Compound  Space group  Case  Functional  Average electron effective mass [m_e]  measured
zinc-blende TiC  -  -  vdW-DF-cx  0.53  -
rhombohedral CdGeN2  R-3m  -  GLLB-SC  0.12  -
trigonal Th2AsON  P3m1  -  r2SCAN meta-GGA  0.91  -
3C-SiC  -  -3.6% biaxial strain in the (001) plane  revTPSS  0.28  unstrained SiC (zincblende, F-43m): electron mass = 0.31 m_e